DFT results

r2SCAN run on Zn₂C (Pn3̄m) finished: volume of the conventional unit cell = 88.14 Å³, number of formula units Z = 2
PBEsol run on α-SnSe finished: conventional cell volume (8 atoms) = 207.1 Å³
r2SCAN run on CaNi₂SiAs (I4mm) finished: unit cell volume = 155.8 Å³, number of formula units Z = 2
PET-OMat-S (machine-learned potential) run on Pd₅Ag₂S (I4mm) finished: unit-cell volume (Z = 2) = 261.8 Å³